Simulation summary

| Compound | Space group | experiment | Theory | Melting point [K] | Heat of fusion by a potential corrected by DFT [kJ/mol] | Change of volume on melting by a potential corrected by DFT [%] |
|---|---|---|---|---|---|---|
| Zr5CuSn3 | P63/mcm | - | PET-MAD corrected by r2SCAN, by thermodynamic integration | 2084 | 330.3 | 7.0 |
| DyTaO4 | C2/c | - | PET-OMat corrected by r2SCAN, by thermodynamic integration | 2198 | 116.4 | 11.1 |
| MoAl4 | C2 | MoAl4 (Cm): melting point = 1130 °C (incongruent) | PET-MAD corrected by r2SCAN, by thermodynamic integration | 1626 | 115.0 | 9.3 |
| ScMgNiSb2 | R3m | - | PET-OMat corrected by r2SCAN, by thermodynamic integration | 1215 | 108.5 | 3.6 |
| epsilon-NiIn | P6/mmm | - | PET-OMat corrected by r2SCAN, by thermodynamic integration | 1248 | 45.6 | 2.7 |
| monoclinic Na3ScF6 | - | melting point = 885 °C (congruent) | PET-MAD corrected by r2SCAN, by thermodynamic integration | 1150 | 67 | 10.7 |
| Cu5Be3Zn2 | P4/mmm | - | PET-MAD corrected by r2SCAN, by thermodynamic integration | 953 | 126 | 4.6 |